Computed values

Within a learned potential, amorphous Ge22Si16As11S43.4Se7.7 is found to have a specific mass of 2.921 g cm⁻³, a total atomic number density of 36.153 atoms/nm³ and an average coordination of 2.847.

Within r2SCAN+rVV10, Fm-3m CaF2(110) on P3221 SiO2(10-10) is found to have a shortest interfacial contact distance of 1.60 angstrom.

Within r²SCAN, Na3Pd3Cd2 (space group P-62m) is found to have an intraband plasma frequency of 5.12 eV, a Fermi velocity vF (rms) of 8.93 ×10⁵ m/s, an electrical resistivity times electron MFP of 17.1 ×10⁻¹⁶ Ω m², a minimum plasma frequency of 4.17 eV, a Drude plasma energy (maximum over directions) of 6.62 eV and a product of resistivity and electron mean free path along the most favourable axis of 10.4 ×10⁻¹⁶ Ω m².

ScZrFe2 (space group Fm-3m) was studied in r²SCAN, where its maximum spin moment within an atomic sphere equals 2.14 μ_B.

Mg4IrSn (space group P-1) was studied in r²SCAN, where its C44 equals 34.0 GPa, its C55 equals 6.1 GPa, its C66 equals 9.7 GPa, its C14 equals -1.4 GPa, its C15 equals -9.5 GPa and its C16 equals 4.4 GPa.

TiTaO4 (space group P2_1/c) was studied in r2SCAN+U (remark: the magnetic order is undecided), where its magnetic moment per atom equals 0.17 μ_B/atom.

Within r2SCAN+rVV10, Ag2InGaTe2Se2 (space group C2) is found to have a maximum M2 (longitudinal acoustic mode) of 55.50 10⁻¹⁵ s³/kg, a max. Brillouin FOM (n⁷p²/ρv) of 199.7 10⁻⁹ m² s/kg, a pressure coefficient of the mean refractive index of -7.62 10⁻³ per GPa and a maximum stress-optic constant C of 67.79 per TPa.

Within r²SCAN, PtCu3 (space group Pm-3m) (+1.5% uniaxial strain along [110]) is found to have a volumetric mass density of 12.75 g cm⁻³, an average nearest-neighbour interatomic distance of 2.601 angstrom, a shortest Cu–neighbor distance in the first coordination shell of 2.601 angstrom, a distance from copper to the furthest atom in its first coordination sphere of 2.645 angstrom and a mean transverse normal strain of -0.530 %.

Within r²SCAN, Ba4InPu3O12 (space group Im-3m) is found to have a magnitude of ms(Pu) with SOC of 3.10 μ_B and a total ms (with SOC) of 10.52 μB per formula unit.

Within r2SCAN with HSE06 band edges, an Al monovacancy (V(Al)) in Sr3Al2P4 (space group C2/c) (under the most favorable growth conditions for the defect) (remark: further charges may be stable) is found to have an E_f(q = +3, EF = E_VBM) of 0.71 eV, an E_f(q = +2, EF = E_VBM) of 1.32 eV, an E_f(q = +1, EF = E_VBM) of 1.56 eV, an E_f(q = 0, EF = E_VBM) of 2.79 eV, an E_f(q = -1, EF = E_VBM) of 3.50 eV and an E_f(q = -3, EF = E_VBM) of 5.22 eV.

Al2CO (space group P-4m2) was studied in r²SCAN (remark: without LO-TO splitting), where its maximum zone-center phonon frequency (no LO-TO splitting) equals 817 1/cm.

Sb vacancy in Li3DySb2 (space group P-3m1) (in the growth that favours it most) was studied in r2SCAN with HSE06 band edges (remark: further charges may be stable), where its formation energy for EF in the middle of the band gap equals 0.76 eV.

Within r2SCAN+rVV10 with HSE06 band edges, a cubic ZnSe(110)/cubic PbSe(100) junction is found to have a barrier height for holes going from ZnSe to PbSe of -1.06 eV.

Within HSE06 with spin–orbit coupling, TaSb2 (space group C2/m) is found to have an intrinsic thermopower at 300 K with a scattering rate proportional to the density of states of -26 μV K⁻¹, an intrinsic thermopower at 600 K with a scattering rate proportional to the density of states of -34 μV K⁻¹ and an intrinsic thermopower at 900 K with a scattering rate proportional to the density of states of -28 μV K⁻¹.

Ca8CuAg2 (space group Cm) was studied in r²SCAN, where its Ca 3d partial density of states at the Fermi level per eV per Ca atom equals 0.66, its Cu 3d partial density of states at the Fermi level per eV per Cu atom equals 0.049 and its Ag 4d partial density of states at the Fermi level per eV per Ag atom equals 0.028.

Al5P2As2Bi (space group R3m) was studied in r²SCAN, where its frequency of the lowest Γ-point optical mode (negative values denote imaginary frequencies) equals 38.39 1/cm.